DFT results

* Mn3WB8 (Fmmm): DFT (PBEsol) νH 0.253, aggregate compressional wave velocity VP 8.088 km/s, transverse wave speed cT in a polycrystalline solid 4.648 km/s, ΘD (elastic) 775.0 K
* LuCu6Se8 (Fm-3m): DFT (PBEsol) νH 0.412, aggregate compressional wave velocity VP 3.850 km/s, transverse wave speed cT in a polycrystalline solid 1.488 km/s, ΘD (elastic) 170.9 K